Simulation summary

* zinc-blende GeSi (F-43m), Ge vacancy, in the growth that favours it most: r²SCAN with HSE06 band edges defect formation energy with EF halfway between the VBM and CBM 3.18 eV
* 3R-CuYO₂, magnesium dopant on an yttrium site, in the growth regime where the defect forms most readily: r²SCAN with HSE06 band edges (remark: further charges may be stable) defect formation energy with EF halfway between the VBM and CBM 0.15 eV
* AlHg₂AgTe₄ (I4̄2m, No. 121), missing aluminum atom, in the growth regime where the defect forms most readily: r²SCAN+rVV10 with HSE06 band edges defect formation energy with EF halfway between the VBM and CBM 1.31 eV
* SnCdCu₂Se₂S₂ (C2, No. 5), dysprosium dopant on a cadmium site, in the growth regime where the defect forms most readily: r²SCAN with HSE06 band edges defect formation energy with EF halfway between the VBM and CBM 1.11 eV
* wurtzite InSb, nickel dopant on an indium site, in the growth regime where the defect forms most readily: r²SCAN+rVV10 with HSE06 band edges (remark: further charges may be stable) defect formation energy with EF halfway between the VBM and CBM 1.70 eV
* BiAgF₄ (P4/mmm, No. 123), silver antisite on the bismuth site, in the growth regime where the defect forms most readily: r²SCAN with HSE06 band edges (remark: further charges may be stable) defect formation energy with EF halfway between the VBM and CBM -1.25 eV
* Sc₂C₃N₆ (R3̄c, No. 167), interstitial hydrogen atom, in the growth regime where the defect forms most readily: r²SCAN with HSE06 band edges defect formation energy with EF halfway between the VBM and CBM 1.20 eV
* zircon-type VLaO₄, interstitial oxygen, in the growth regime where the defect forms most readily: r²SCAN with HSE06 band edges defect formation energy with EF halfway between the VBM and CBM 2.10 eV
* ZnHgMg₂Se₄ (I4̄2m, No. 121), fluorine dopant on a selenium site, in the growth regime where the defect forms most readily: r²SCAN+rVV10 with HSE06 band edges (remark: further charges may be stable) defect formation energy with EF halfway between the VBM and CBM 1.20 eV
* SnCu₄P₁₀ (R3m, No. 160), nitrogen dopant on a phosphorus site, Wyckoff site 9b, x = 0.16, y = 0.84, z = 0.83, growth conditions minimizing the defect formation energy: r²SCAN with HSE06 band edges defect formation energy with EF halfway between the VBM and CBM 1.63 eV
* ZnSrPF (P4/nmm, No. 129), lithium dopant on a zinc site, in the growth regime where the defect forms most readily: r²SCAN with HSE06 band edges defect formation energy with EF halfway between the VBM and CBM -0.42 eV
* AgBi₃O₁₀P₂ (P1, No. 1), interstitial silver, μi fixed by the host's decomposition phases: r²SCAN with HSE06 band edges defect formation energy with EF halfway between the VBM and CBM 2.03 eV
* Mg4Sb2O9 (P-3c1), Mg vacancy, site 4d at 1/3 2/3 0.31, in the growth that favours it most: r²SCAN with HSE06 band edges defect formation energy with EF halfway between the VBM and CBM 3.47 eV
* Sr2(CN2)Cl2 (C2/m), Li on Sr's site, in the growth that favours it most: r²SCAN with HSE06 band edges (remark: further charges may be stable) defect formation energy with EF halfway between the VBM and CBM 1.57 eV
* MgAg₂GeS₄ (I4̄, No. 82), lithium dopant on a magnesium site, in the growth regime where the defect forms most readily: r²SCAN with HSE06 band edges (remark: further charges may be stable) defect formation energy with EF halfway between the VBM and CBM -0.01 eV
* 4H-SiC, interstitial oxygen atom, in the growth regime where the defect forms most readily: r²SCAN with HSE06 band edges (remark: further charges may be stable) defect formation energy with EF halfway between the VBM and CBM 5.38 eV